- tetragonal Cu2Dy2Sn [P4/mbm], (201) surface: DFT-r2SCAN (remark: on (201), with the saddle 0.68 eV below the gas) dissociative adsorption barrier of gas-phase H2O (r2SCAN) 0.00 eV